Computed values

- TaRhAl$_{2}$ (space group P4/mmm): r2SCAN electronic density of states near the Fermi level (within about 0.2 eV) 0.482 states/eV per atom, ⟨v$_{F}$⟩ 5.316 10⁵ m/s, VRH shear modulus G 79.51 GPa, VRH-averaged elastic modulus E 208.4 GPa, elastic stiffness coefficient c$_{11}$ 274.1 GPa, elastic stiffness coefficient c$_{12}$ 154.5 GPa
- AgCu$_{2}$Ge (space group Fm$\bar{3}$m): AM05 enthalpy of formation 0.09 eV atom⁻¹
- BaGe (barium monogermanide) (space group Cmcm): r2SCAN solar absorptivity of a planar surface 60 %, plasmonic figure of merit −ε′/ε″ at 633 nm 0.00, reflectivity at 633 nm 40 %, T$_{vis}$ (daylight, 10 nm thick film) 33 %, polarization-dependent reflectance difference (633 nm) 9 points, avg. imaginary dielectric constant from band-to-band transitions (800–2500 nm) 11.4
- WMoSe4 (space group Pmmn), sheet, 2 layers: HSE06@PBE surface ionization potential 5.16 eV
- CaF2-type platinum dialuminide, under an applied pressure of 3 GPa: LDA lowest Γ-point phonon frequency excluding acoustic modes (imaginary reported as negative) 252.8 1/cm
- GaAl$_{2}$NP$_{2}$ (space group P3m1), -1.5% equibiaxial strain in (0001): PBE0 theoretical lowest direct bandgap 1.515 eV
- Hf$_{2}$Zr (space group Immm): r2SCAN net spin moment 0.00 μB per atom
- BeInF$_{5}$ (space group P$\bar{1}$): r2SCAN+rVV10 theoretical bandgap energy 6.23 eV